Simulation summary

When Hf2V2C3As (P63/mmc) is calculated with PBEsol, the density is 9.93 g/cm^3, the E_compound − E_competing phases is 63 meV per atom and the density of states at the Fermi energy is 0.57 per eV per atom. When Cu3Au-type Pt3Cd is calculated with HSE06, the lowest optical-branch frequency at the BZ center (negative for an imaginary mode) is 113.9 cm-1. We ran r²SCAN on MgNiZn4 (Pmma) and found that its dNN(Ni–Zn) is 2.45 Å and its dNN(Mg–Ni) is 2.67 Å. We ran OFR2 on Ti2MoSn (Ama2) and found that its D(E) averaged from about 0.2 eV below to about 0.2 eV above EF is 1.316 states/eV per atom.